Simulation summary

- Ti3TaFe8 [R3m]: r2SCAN meta-GGA C11 302 GPa, C12 94.1 GPa, C13 82.0 GPa, C33 310 GPa, C44 90.8 GPa, C14 -17.0 GPa
- SbSe2 [C2/m]: revTPSS (remark: doubtful: it includes the strain energy of another functional's geometry) formation energy -0.25 eV atom⁻¹
- amorphous Y0.81Ti0.19Ox: r2SCAN with HSE06's shift (remark: a learned potential made the glass) calculated Tauc optical gap 4.755 eV, index of refraction at 633 nm 2.047
- CuMnFe4O8 [F-43m]: r2SCAN+U mean net atomic charge of Cu from Bader analysis 1.12 e, mean net atomic charge of Mn from Bader analysis 1.55 e, mean net atomic charge of Fe from Bader analysis 1.90 e, mean net atomic charge of O from Bader analysis -1.28 e
- Mg5InSn3 [P6_3/mcm]: r2SCAN meta-GGA wavelength of the dip in R(λ) 490 nm, reflectivity at the dip wavelength 75 %
- Ba3SnP3 [P2_1/c], free holes: HSE06 with spin–orbit coupling S (900 K, doping 1e+18 cm⁻³) 640 uV/K, S (900 K, doping 1e+19 cm⁻³) 444 uV/K, S (900 K, doping 1e+20 cm⁻³) 249 uV/K, S (900 K, doping 1e+21 cm⁻³) 73 uV/K
- SmZn3P3 [P6_3/mmc]: HSE06 hybrid DFT (remark: 4f levels left out) calculated band gap 0.59 eV
- MgZnTeSe [R3m], (10-14) surface, ending in Mg over TeSe, from the bulk band edges: HSE06 hybrid DFT surface IP 5.79 eV
- InS(010) on top of trigonal La2O3(0001): r2SCAN+rVV10 interface separation energy 0.94 J m-2, minimum distance across the interface d_min 2.04 angstrom, interface dipole 1.46 eV
- SrMg2Cu2 [I4/mmm]: r2SCAN meta-GGA bare intraband plasma frequency ħω_p 5.81 eV, ħω of the lowest plasmon 9.90 eV, −ε_1/ε_2 at 633 nm 1.8, solar absorptance of an opaque sample 22 %, daylight transmittance of a 10 nm film 43 %, hyperbolic bandwidth 0.00 eV
- TaPt9Ga2 [P4/mmm]: r2SCAN meta-GGA interband part of Im ε(ω) at a photon energy of 3 eV 22, interband part of Im ε(ω) at a photon energy of 5 eV 8.9
- Ta5FeRu4 [P4/mmm]: r2SCAN with spin–orbit coupling m_orb(Fe) for M ∥ c 0.070 μ_B, μ_orb of Fe (spins ∥ a) 0.060 μ_B